orthorhombic W$_{5}$Ir$_{6}$Pt (Immm) | r²SCAN | W-5d N(E$_{F}$) per eV per W atom: 0.53 | Ir-5d N(E$_{F}$) per eV per Ir atom: 0.35 | Pt-5d N(E$_{F}$) per eV per Pt atom: 0.49
monoclinic La$_{2}$PtAg (P2$_{1}$/m) | r²SCAN | reflectivity (450 nm): 39 % | reflectivity (550 nm): 45 % | reflectivity (633 nm): 53 % | reflectivity (650 nm): 54 %
monoclinic Sr$_{4}$BiI$_{5}$ (C2/m) | r2SCAN+rVV10 | m*$_{h}$,b: 0.27 m0 | hole effective mass at 2° from the c axis: 3.2 m0 | valence-band hole effective mass at an angle of 2° to the reciprocal axis a*: 18 m0
monoclinic Sc$_{4}$SiSe$_{2}$S (P2/m) | r²SCAN | resistivity × MFP, worst axis: 25.2 ×10⁻¹⁶ Ω m²
tetragonal CuRuO$_{4}$ (I4$_{1}$/a) | r2SCAN+rVV10 (remark: has imaginary modes; may be too low, without LO-TO splitting) | frequency of the highest phonon mode: 829 1/cm
orthorhombic Mg$_{2}$Pd$_{3}$Zn$_{2}$ (Cmmm) | r²SCAN | ħω_p (intraband, unscreened): 6.55 eV | unscreened plasma energy (minimum over polarisation directions): 5.90 eV | −ε$_{1}$/ε$_{2}$ at 633 nm: 1.1 | solar absorptance of an opaque sample: 27 % | VLT (10 nm film): 38 % | width of the hyperbolic frequency range: 0.00 eV
Fm-3m Th(111) on P6/mmm ZrB2(10-11) | r2SCAN+rVV10 | work of interfacial separation: 2.82 J/m² | d$_{min}$ (film–substrate): 2.61 Å | CPD: -0.58 eV
monoclinic Cs$_{3}$YTh$_{2}$S$_{6}$ (C2/m) | r2SCAN+rVV10 | ħω_p (intraband, unscreened): 2.53 eV | unscreened plasma energy (minimum over polarisation directions): 1.63 eV | lowest plasmon energy: 12.89 eV | solar absorptance of an opaque sample: 78 % | VLT (10 nm film): 84 % | width of the hyperbolic frequency range: 0.20 eV
tetragonal Tl$_{5}$Hg$_{2}$I$_{4}$Br$_{5}$ (I4/mcm) | r2SCAN+rVV10 | V$_{zz}$ at the I nucleus: 51.8 ×10²¹ V/m² | EFG asymmetry (I): 0.36 | modulus of the iodine nuclear quadrupole coupling e²Qq/h: 862 MHz | highest I NQR frequency: 252 MHz
monoclinic Ge$_{2}$Nb$_{2}$O$_{7}$ (C2/m) | DD-r2SCANH+SOC | theoretical minimum direct band gap: 2.907 eV
La2MgAlO6 (R-3) | r²SCAN | saturation magnetisation μ_0M_s: 0.10 T | spin polarization of the density of states at the Fermi level: -98 %
orthorhombic PaO$_{2}$Cl (Cmcm) | r2SCAN+rVV10 | electron affinity of the monolayer: 5.16 eV | out-of-plane distance between a layer's outermost nuclei: 7.24 Å | interlayer d-spacing of the bulk: 9.36 Å | shortest distance between atoms in adjacent layers: 3.61 Å
tetragonal GdCr$_{2}$Si$_{2}$(100) (I4/mmm), 7.6 Å thick layer | r²SCAN (remark: doubtful) | vacuum work function: 4.06 eV
FeCo3 (Fm-3m), Co 2p core level, reference: CoTe2, in space group 164 | r²SCAN | binding energy relative to the Fermi level: 778.68 eV | core-level shift: 0.62 eV | initial-state contribution to the core-level shift: 1.27 eV | core-level shift due to final-state effects: -0.65 eV
trigonal Sc$_{2}$O$_{2}$S (P-3m1) | PBEsol | lowest q = 0 optical phonon frequency ν$_{opt}$ (minus sign if imaginary): 194.3 1/cm | mean clamped-ion dielectric constant: 6.465 | direction-averaged lattice contribution to the thermal conductivity at 300 K: 15.54 W/m-K | lattice thermal conductivity perpendicular to the c axis at 300 K: 17.28 W/m-K | c-axis component of the lattice thermal conductivity tensor at 300 K: 12.06 W/m-K | isotopically pure lattice thermal conductivity κ$_{pure}$ at 300 K, averaged over x, y and z: 15.70 W/m-K
rhombohedral Hf$_{3}$Fe$_{8}$Ga (R3m) | r²SCAN | modulus of the Hf atomic spin moment with SO coupling: 0.54 Bohr magnetons | modulus of the Fe atomic spin moment with SO coupling: 2.40 Bohr magnetons | net spin magnetic moment including spin–orbit interaction: 15.24 μB per formula unit